TlIn2UCl8 in P2/m / HSE06 hybrid DFT / calculated band gap: 1.2 eV
TiVZn4 in F-43m / r²SCAN-L (remark: not the ground state) / calculated band gap: 0.0 eV
stibnite antimony sulfide / HSE06 hybrid DFT / calculated band gap: 1.8 eV [experimental value: band gap 1.7 eV (orthorhombic, 300 K)]
LaRhF7 in P2_1/c / HSE06 hybrid DFT / calculated band gap: 2.4 eV
NbRu2Mn in Fm-3m / r2SCAN meta-GGA / calculated band gap: 0.0 eV
NaAlSe2 in P-3m1 / BEEF-vdW / calculated band gap: 2.0 eV
La6Al3ZnCd2 in Cmmm / HSE06 hybrid DFT / calculated band gap: 0.0 eV
CdSbO2F in P2_1/m, uniaxially strained by -1% along [010] / HSE06+D3 / calculated band gap: 3.1 eV
C5H5AgO4 in C2/c / HSE06 hybrid DFT / calculated band gap: 4.4 eV
Lu4N2S2Se in C2/m / r2SCAN meta-GGA / calculated band gap: 1.7 eV
YNiSb in P6_3/mmc / HSE06 hybrid DFT / calculated band gap: 0.0 eV
Sr2Al3 in Cmcm / BLYP / calculated band gap: 0.0 eV
RbRa4F10 in I4/mmm / HSE06 hybrid DFT / calculated band gap: 0.0 eV
BaAlSiF in P4/nmm / HSE06 hybrid DFT / calculated band gap: 0.0 eV
Eu2TiSbO7 in Ima2 / HSE06 hybrid DFT / calculated band gap: 0.0 eV
LiAlBr4 in P-42c / r²SCAN+rVV10 / calculated band gap: 5.0 eV